DFT results

crystal, functional, remark, result
amorphous silicon calcium oxynitride (Si0.69Ca0.31O0.676N0.676), r2SCAN+rVV10, a learned potential made the glass, "c_v (harmonic, 100 K) 0.241 kJ/(kg K); c_v (harmonic, 150 K) 0.392 kJ/(kg K); c_v (harmonic, 200 K) 0.517 kJ/(kg K); c_v (harmonic, 250 K) 0.622 kJ/(kg K); c_v (harmonic, 300 K) 0.707 kJ/(kg K); c_v (harmonic, 400 K) 0.831 kJ/(kg K)"
"amorphous Fe–Co–Y alloy (53 at.% Fe, 33 at.% Co and 14 at.% Y)", r2SCAN meta-GGA, a learned potential made the glass, "c_v (harmonic, 500 K) 0.395 kJ/(kg K); c_v (harmonic, 600 K) 0.398 kJ/(kg K)"
a-Hf0.53Si0.24Al0.23Ox, r2SCAN+rVV10, a learned potential made the glass, "c_v (harmonic, 100 K) 0.139 kJ/(kg K); c_v (harmonic, 150 K) 0.214 kJ/(kg K); c_v (harmonic, 200 K) 0.275 kJ/(kg K); c_v (harmonic, 250 K) 0.324 kJ/(kg K); c_v (harmonic, 300 K) 0.362 kJ/(kg K); c_v (harmonic, 400 K) 0.414 kJ/(kg K)"
"a-Ge–Te–Se (39 at.% Ge, 33 at.% Te and 28 at.% Se)", r2SCAN+rVV10, a learned potential made the glass, "c_v (harmonic, 100 K) 0.199 kJ/(kg K); c_v (harmonic, 150 K) 0.231 kJ/(kg K); c_v (harmonic, 200 K) 0.246 kJ/(kg K); c_v (harmonic, 250 K) 0.254 kJ/(kg K); c_v (harmonic, 300 K) 0.258 kJ/(kg K); c_v (harmonic, 400 K) 0.263 kJ/(kg K)"
"a-Sb–Se–S (38 at.% Sb, 57 at.% Se and 5 at.% S)", r2SCAN+rVV10, a learned potential made the glass, "c_v (harmonic, 500 K) 0.265 kJ/(kg K); c_v (harmonic, 600 K) 0.266 kJ/(kg K)"
amorphous hafnium lanthanum zirconium oxynitride (Hf0.62La0.25Zr0.13O1.12N0.503), r2SCAN+rVV10, a learned potential made the glass, "c_v (harmonic, 500 K) 0.325 kJ/(kg K); c_v (harmonic, 600 K) 0.334 kJ/(kg K)"
a-La0.58Ba0.42Ox, r2SCAN+rVV10, a learned potential made the glass, "c_v (harmonic, 100 K) 0.186 kJ/(kg K); c_v (harmonic, 150 K) 0.246 kJ/(kg K); c_v (harmonic, 200 K) 0.282 kJ/(kg K); c_v (harmonic, 250 K) 0.305 kJ/(kg K); c_v (harmonic, 300 K) 0.319 kJ/(kg K); c_v (harmonic, 400 K) 0.335 kJ/(kg K)"
amorphous silicon yttrium oxynitride (Si0.77Y0.23O1.442N0.295), r2SCAN+rVV10, a learned potential made the glass, "c_v (harmonic, 500 K) 0.794 kJ/(kg K); c_v (harmonic, 600 K) 0.841 kJ/(kg K)"
amorphous Si82H18 at 2.341 g/cm³, r2SCAN+rVV10, a learned potential made the glass, "c_v (harmonic, 500 K) 0.914 kJ/(kg K); c_v (harmonic, 600 K) 0.947 kJ/(kg K)"
amorphous silicon boron aluminum oxynitride (Si0.78B0.13Al0.09O1.62N0.18), r2SCAN+rVV10, a learned potential made the glass, "c_v (harmonic, 100 K) 0.259 kJ/(kg K); c_v (harmonic, 150 K) 0.412 kJ/(kg K); c_v (harmonic, 200 K) 0.544 kJ/(kg K); c_v (harmonic, 250 K) 0.655 kJ/(kg K); c_v (harmonic, 300 K) 0.750 kJ/(kg K); c_v (harmonic, 400 K) 0.896 kJ/(kg K)"
a-Al0.46La0.24B0.16Si0.14Ox, r2SCAN+rVV10, a learned potential made the glass, "c_v (harmonic, 100 K) 0.212 kJ/(kg K); c_v (harmonic, 150 K) 0.324 kJ/(kg K); c_v (harmonic, 200 K) 0.416 kJ/(kg K); c_v (harmonic, 250 K) 0.491 kJ/(kg K); c_v (harmonic, 300 K) 0.551 kJ/(kg K); c_v (harmonic, 400 K) 0.637 kJ/(kg K)"
a-NbLaOx (Nb:La = 92:8), r2SCAN+rVV10, a learned potential made the glass, "c_v (harmonic, 100 K) 0.199 kJ/(kg K); c_v (harmonic, 150 K) 0.297 kJ/(kg K); c_v (harmonic, 200 K) 0.372 kJ/(kg K); c_v (harmonic, 250 K) 0.428 kJ/(kg K); c_v (harmonic, 300 K) 0.470 kJ/(kg K); c_v (harmonic, 400 K) 0.525 kJ/(kg K)"